DFT results

At the r²SCAN level, tetragonal BaCu4As3 [P4/mmm, tetragonal] shows a Fermi-level DOS projected onto Ba 5d orbitals (per eV per Ba atom) of 0.24, a Fermi-level DOS projected onto Cu 3d orbitals (per eV per Cu atom) of 0.22, a Fermi-level DOS projected onto As 4s orbitals (per eV per As atom) of 0.014 and a Fermi-level DOS projected onto As 4p orbitals (per eV per As atom) of 0.62.